First-principles data

[HSE06] bismuth diselenide in #72: unit cell volume = 666.5 Å³, number of atoms in the cell = 24, volume per atom = 27.77 Å³
[r2SCAN] CsCl-type YZn: unit cell volume (2 atoms) = 45.27 Å³
[r2SCAN] ordered Sn0.5Si0.5HfO4 in #71: cell volume V = 267.3 Å³, number of atoms in the cell = 24, volume per atom = 11.14 Å³
[PBE] Zn2Al5 intermetallic in #12: cell volume (Z = 2) = 226.9 Å³
[PBEsol] HfZrN2 in Pmma: volume of the unit cell = 92.80 Å³, number of formula units Z = 2
[r2SCAN] yttrium metaborate in #4: unit cell volume (Z = 2) = 168.0 Å³
[EAM (force field)] Fe2Co3 intermetallic in #166 (remark: not the ground state): cell volume (hexagonal axes) = 170.1 Å³, number of atoms in the cell = 15, volume per atom = 11.34 Å³
[PBEsol] potassium silver fluoride KAgF2 in #166: unit cell volume (hexagonal axes, Z = 3) = 255.0 Å³
[HSE06] Ni3Rh in Pm-3m: unit-cell volume = 47.72 Å³, number of atoms in the cell = 4
[SevenNet-l3i5 (machine-learned potential)] tungsten titanium carbide WTi5C6 in #187: unit cell volume = 126.1 Å³, number of atoms in the cell = 12
[r2SCAN] iron rhodium oxide Fe3RhO in #221: unit cell volume = 58.40 Å³, number of atoms in the cell = 5
[LDA] Mn4Zn3Pd in Im-3m: unit cell volume (Z = 2) = 202.6 Å³, volume per atom = 12.66 Å³